DFT results

| Crystal | Symmetry | Theory | Result |
|---|---|---|---|
| TbCuSn2 | P4/nmm | r²SCAN | volume of the unit cell 179.0 Å³; number of atoms in the cell 8; volume per atom 22.38 Å³ |
| PdNiGeSi | Pmc2_1 | GGA-PBE | volume of the conventional unit cell 115.4 Å³; number of formula units Z 2; volume per atom 14.42 Å³ |
| ZrNbAu2Ge4 | P4mm | r²SCAN | cell volume V (Z = 1) 140.6 Å³ |
| Ir5Sn7 | P-4n2 | r²SCAN | unit cell volume 964.3 Å³; number of formula units Z 4 |
| CsRbLi4Bi2 | Pmm2 | AM05 | cell volume V 259.4 Å³; number of formula units Z 1 |
| Bi4Sb4TeSe11 | Pm | PBE+D3(BJ) | unit cell volume 553.0 Å³; number of formula units Z 1 |
| In3GaAs4 | Pmm2 | GGA-PBEsol | cell volume 214.4 Å³; number of formula units Z 1; volume per atom 26.80 Å³ |
| Sr4Cr3O9 | P1 | r2SCAN+U | volume of the conventional unit cell 627.4 Å³; number of formula units Z 3; volume per atom 13.07 Å³ |
| ordered Cd0.25Zn0.75O | P-4m2 | WC | conventional cell volume 101.8 Å³; number of atoms in the cell 8; volume per atom 12.72 Å³ |
| HfCo6Ge6 | P6/mmm | MACE-MPA-0 (machine-learned potential) | volume of the unit cell 173.1 Å³; number of formula units Z 1 |
| Ba2Sr4Bi3O2 | I4/mmm | GGA-PBEsol | unit cell volume (Z = 2) 699.5 Å³ |
| α-cristobalite SiO2 | P43212 | Vashishta (force field) | conventional cell volume 162.5 Å³; number of atoms in the cell 12 |
| Na2AgF3 | Immm | r2SCAN+SOC | cell volume V 158.0 Å³; number of formula units Z 2; volume per atom 13.17 Å³ |
| LuAlF6 | Pca2_1 | r²SCAN | cell volume 451.2 Å³; number of atoms in the cell 32 |
| CdHg5S4Te2 | P3m1 | SevenNet-0 (machine-learned potential) | volume of the conventional unit cell 359.5 Å³; number of atoms in the cell 12; volume per atom 29.96 Å³ |
| Zn4WO7 | F-43m | GGA-PBEsol | unit-cell volume (48 atoms) 623.4 Å³ |
| Ga7C | P-3m1 | r²SCAN | unit cell volume (Z = 2) 267.8 Å³ |
| GaAl2As3 | I-4m2 | r²SCAN | volume of the conventional unit cell (12 atoms) 274.1 Å³ |
| CaBi3O6 | R-3 | r²SCAN | cell volume (hexagonal axes, 60 atoms) 963.0 Å³ |
| Hg6Ge3Se11 | P1 | r²SCAN | unit cell volume (Z = 1) 572.6 Å³ |
| Cr2PdC | R3m | r²SCAN | unit-cell volume (hexagonal axes, 12 atoms) 143.8 Å³ |
| Au2PdSn | R3m | HSE03 | unit cell volume (hexagonal axes) 241.0 Å³; number of atoms in the cell 12 |
| 2H-YCuO2 | P63/mmc | SevenNet-l3i5 (machine-learned potential) | cell volume (Z = 2) 125.9 Å³; volume per atom 15.73 Å³ |
| Mg2Cu6C | Fm-3m | PET-MAD-S 1.6 (machine-learned potential) | unit cell volume (36 atoms) 440.8 Å³ |
| ordered LaZn3Si0.5Ge0.5 | Amm2 | GGA-PBEsol | volume of the unit cell 368.9 Å³; number of atoms in the cell 20 |
| MgCd2SSe2 | Imm2 | PET-OMat-S (machine-learned potential) | cell volume V 330.3 Å³; number of formula units Z 2 |
| skutterudite iridium triarsenide | - | r²SCAN | cell volume 617.3 Å³; number of atoms in the cell 32 |
| Y4RuZn3 | P4/mmm | rev-vdW-DF2 | volume of the unit cell (Z = 1) 172.3 Å³ |
| ordered Mg0.5Cd0.5Te | Amm2 | r²SCAN | conventional cell volume 559.2 Å³; number of atoms in the cell 16; volume per atom 34.95 Å³ |
| cubic potassium manganese trifluoride | - | GGA-PBE | unit cell volume (Z = 1) 75.91 Å³ |
| Pt9Sn2Ge | P4/mmm | r²SCAN | unit cell volume 191.3 Å³; number of atoms in the cell 12 |
| Pd6CuIn2 | C2/m | PET-OMat-S (machine-learned potential) | unit cell volume (Z = 2) 289.4 Å³ |